DFT results

| formula | symmetry | method | result |
|---|---|---|---|
| Ti2ScS4 | C2/m | r²SCAN | energy above hull 49 meV/atom; cohesive energy 5.41 eV/atom; states at Fermi level 0.42 per eV per atom; unenhanced Sommerfeld coefficient 7.00 mJ/(mol K²); density 3.47 g/cm³ |
| Sc3Ir5Si2 | P4/mbm | r²SCAN | energy above hull 19 meV/atom; cohesive energy 6.75 eV/atom; states at Fermi level 0.24 per eV per atom; unenhanced Sommerfeld coefficient 5.7 mJ/(mol K²); density 12.2 g/cm³; formation energy with spin-orbit coupling -1.027 eV/atom |
| orthorhombic FeLaO3 | Pnma | r2SCAN+U | vibrational entropy (50 K) 7.0 J/(mol K); vibrational entropy (100 K) 27.5 J/(mol K); vibrational entropy (200 K) 72.0 J/(mol K); vibrational entropy (298 K) 109.5 J/(mol K); vibrational entropy (600 K) 187.0 J/(mol K); vibrational entropy (1000 K) 249.0 J/(mol K) |
| CaIn3 | P63/mmc | r²SCAN | energy above hull 46 meV/atom; cohesive energy 2.72 eV/atom; states at Fermi level 0.38 per eV per atom; unenhanced Sommerfeld coefficient 3.56 mJ/(mol K²); density 6.16 g/cm³ |
| Pu2K2Cl7 | Cmmm | r2SCAN+rVV10 | energy above hull 34 meV/atom; cohesive energy 4.07 eV/atom; states at Fermi level 0.72 per eV per atom; unenhanced Sommerfeld coefficient 18.6 mJ/(mol K²); density 4.08 g/cm³; formation energy with spin-orbit coupling -2.351 eV/atom |
| SrAg2Al10 | Fmmm | r²SCAN | energy above hull 63 meV/atom; cohesive energy 3.42 eV/atom; states at Fermi level 0.34 per eV per atom; unenhanced Sommerfeld coefficient 10.5 mJ/(mol K²); density 4.03 g/cm³ |
| Zn3ZrSc | Cmcm | r²SCAN | energy above hull 50 meV/atom; cohesive energy 3.16 eV/atom; states at Fermi level 0.74 per eV per atom; unenhanced Sommerfeld coefficient 8.75 mJ/(mol K²); density 6.20 g/cm³ |
| Hf4LaSe8 | R-3m | r2SCAN+rVV10 | energy above hull 27 meV/atom; cohesive energy 5.69 eV/atom; states at Fermi level 0.31 per eV per atom; unenhanced Sommerfeld coefficient 9.4 mJ/(mol K²); density 7.27 g/cm³; formation energy with spin-orbit coupling -1.638 eV/atom |